crystal & symmetry & method & r2SCAN gap without the coupling [eV] \\
\hline
C10H21NO7Zn & P-1 & r²SCAN & 5.30 \\
PbRa3S4 & Pmmm & r²SCAN & 2.37 \\